First-principles data

Within r2SCAN+U, cubic CaMo2O4 in Fd-3m, No. 227 is found to have an average volume per atom of 13.7 Å3/atom.